Computed values

## Ni2In-type Rb2S
r2SCAN+rVV10 results
conventional cell volume (6 atoms): 189.8 Å³
volume per atom: 31.63 Å³

## Ga3AlBSb5 (R3m, #160)
PBEsol results
conventional cell volume (hexagonal axes): 794.4 Å³
number of formula units Z: 3

## TiCo (Pnma, #62)
r2SCAN results
conventional cell volume: 103.9 Å³
number of formula units Z: 4

## CsTl2InCl6 (R3, #146)
B3PW91 results
conventional cell volume (hexagonal axes, Z = 3): 1108 Å³
volume per atom: 36.94 Å³

## Zn2Ga8Al3 (Cmmm, #65)
r2SCAN results
conventional cell volume: 469.3 Å³
number of atoms in the cell: 26

## post-perovskite Fe2O3 (Cmcm)
r2SCAN+U results
conventional cell volume: 191.2 Å³
number of formula units Z: 4

## Sr2LaY (P4mm, #99)
r2SCAN results
conventional cell volume (4 atoms): 179.7 Å³

## Mg3CdO4 (Pmmm, #47)
PBEsol results
conventional cell volume: 83.45 Å³
number of formula units Z: 1
volume per atom: 10.43 Å³